First-principles data

1. Bi2 Nb1 O9 Sm1 Ti1 (space group P2<sub>1</sub>): HSEsol (remark: 4f moments left out) M<sub>tot</sub> per f.u. 0.00 μB
2. Cr2VWO8 (space group Imm2): r2SCAN+U magnetic moment 7.00 μB per formula unit